Computed values

O19Ta7Y (space group P-6c2)
functional: derived from HSE06, and from the study of self-trapping (r²SCAN, with the carrier's self-interaction removed), with any spin-orbit correction
calculated band gap, with any spin-orbit shift, less the depth of the self-trapped hole's level: 2.66 eV

BiCa2O6Sb (space group R3)
functional: derived from HSE06, and from the study of self-trapping (r²SCAN, with the carrier's self-interaction removed), with any spin-orbit correction
calculated band gap, with any spin-orbit shift, less the depth of the self-trapped hole's level: 1.93 eV